r2SCAN+rVV10 gives Ag2InGaTe2Se2(110) surface (C2) (outermost layer Ag, subsurface Te, from the bulk band edges) a surface EA of 4.65 eV.